Calculated properties

With DFT (r2SCAN), we obtain for a neutral Sn vacancy in CaRhSn₂ [#63] (Sn-rich growth conditions) a unrelaxed formation energy of 1.99 eV and a change of net moment of 0.0 μB. Calculations on Fe₃Ni₃Pd₂ [#47] with DFT (r2SCAN) yield a computed band gap of 0.0 eV.